We ran rSCAN on cubic ZnPdCuMg (F-43m, No. 216) and found that its unit cell volume (16 atoms) is 228.2 Å³ and its volume per atom is 14.26 Å³. We ran DFT (r2SCAN) on tetragonal AlAu2ReSi (P4/nmm, No. 129) and found that its unit cell volume is 150.7 Å³ and its number of atoms in the cell is 10. When β-trimagnesium diarsenide is calculated with DFT-PBEsol, the conventional cell volume is 105.2 Å³, the number of atoms in the cell is 5 and the volume per atom is 21.04 Å³. We ran PET-OMat-S (machine-learned potential) on rock-salt stannous telluride and found that its conventional cell volume (Z = 4) is 262.7 Å³. We ran DFT (r2SCAN) on NiHf2N2 (I4/mmm) and found that its unit cell volume (10 atoms) is 116.8 Å³. We ran PET-OMat-S (machine-learned potential) on Hg2AsI (R3m) and found that its conventional cell volume (hexagonal axes) is 435.0 Å³ and its number of atoms in the cell is 12. When rhombohedral V2Zn3MgO8 (R-3m, No. 166) is calculated with MACE-MPA-0 (machine-learned potential), the cell volume (hexagonal axes, 42 atoms) is 462.8 Å³. We ran PET-OMAD-S (machine-learned potential) on tetragonal BiSn2Ag12Sb (I4/mmm, No. 139) and found that its conventional cell volume (Z = 2) is 595.7 Å³. We ran DFT (LDA) on MgS (P63mc) and found that its conventional cell volume is 269.2 Å³ and its number of atoms in the cell is 12. When tetragonal FeCo2CSn (P4/mmm, No. 123) is calculated with MACE-MPA-0 (machine-learned potential), the cell volume V (Z = 1) is 56.17 Å³. When Y2Ni3 (Cmce) is calculated with PET-OMAD-S (machine-learned potential), the cell volume V is 337.3 Å³ and the number of atoms in the cell is 20. We ran DFT (r2SCAN) on cubic Y3BCl3 (I4_132, No. 214) and found that its volume of the unit cell is 1288 Å³ and its number of atoms in the cell is 56. We ran PBEsol+U on HfVSn2O8 (Immm) and found that its unit cell volume is 280.9 Å³ and its number of atoms in the cell is 24. We ran DFT-PBEsol on GaSb3N3As (P3m1) and found that its conventional cell volume (8 atoms) is 149.3 Å³. When orthorhombic In5Pt4La2 (Fmmm, No. 69) is calculated with DFT (r2SCAN), the conventional cell volume is 1005 Å³, the number of formula units Z is 4 and the volume per atom is 22.84 Å³. We ran DFT-PBE on monoclinic Hg4TlF5 (Cm, No. 8) and found that its unit cell volume is 435.8 Å³ and its number of atoms in the cell is 20. When orthorhombic Sn3TiO8 (Immm, No. 71) is calculated with PET-OMat-S (machine-learned potential), the unit cell volume is 291.6 Å³, the number of formula units Z is 2 and the volume per atom is 12.15 Å³. We ran DFT-PBEsol on monoclinic CoRh2Se6 (C2/m, No. 12) and found that its unit cell volume is 321.6 Å³ and its number of atoms in the cell is 18. When ilmenite-type lithium metaarsenate (R-3, No. 148) is calculated with hybrid DFT (HSE06), the unit cell volume (hexagonal axes) is 285.6 Å³ and the number of formula units Z is 6. When tetragonal GaY2N3 (I4/mmm, No. 139) is calculated with DFT (r2SCAN), the cell volume (12 atoms) is 160.0 Å³. We ran DFT-PBEsol on monoclinic Al2HgZn3Ba2Ge2 (C2, No. 5) and found that its unit-cell volume is 437.8 Å³, its number of formula units Z is 2 and its volume per atom is 21.89 Å³. When orthorhombic Sn7PbTe8 (Pmmm, No. 47) is calculated with r2SCAN+rVV10, the unit cell volume (16 atoms) is 512.8 Å³. When orthorhombic VMnTlS3 (Cmcm, No. 63) is calculated with DFT (r2SCAN), the unit-cell volume (Z = 4) is 506.2 Å³. We ran r2SCAN+rVV10 on monoclinic CuBa2As2 (C2/m, No. 12) and found that its unit cell volume (20 atoms) is 555.4 Å³. When tetragonal Al4FeCo (P4/mmm, No. 123) is calculated with PET-OMat-S (machine-learned potential), the unit cell volume is 77.14 Å³ and the number of atoms in the cell is 6. When monoclinic CCl3F3Si (C2/m, No. 12) is calculated with rVV10, the unit cell volume is 645.1 Å³ and the number of atoms in the cell is 32. When tetragonal SnBa2Te4 (I4/mmm, No. 139) is calculated with MACE-MPA-0 (machine-learned potential), the conventional cell volume is 582.4 Å³ and the number of atoms in the cell is 14. When TaNb2Ag6 (R-3m) is calculated with hybrid DFT (HSE06), the unit cell volume (hexagonal axes) is 463.7 Å³ and the number of atoms in the cell is 27. We ran r2SCAN+rVV10 on monoclinic PtSnZrS6 (Cm, No. 8) and found that its volume of the conventional unit cell (Z = 2) is 386.4 Å³. When CsRbAuP (Ama2) is calculated with PET-MAD-S 1.6 (machine-learned potential), the conventional cell volume (16 atoms) is 532.9 Å³. When tetragonal Cu2PtMn (I4/mmm, No. 139) is calculated with hybrid DFT (HSE06), the unit cell volume (Z = 2) is 109.9 Å³. When orthorhombic Ag3NaO2 (Ibam, No. 72) is calculated with DFT (r2SCAN), the cell volume V (Z = 4) is 379.9 Å³.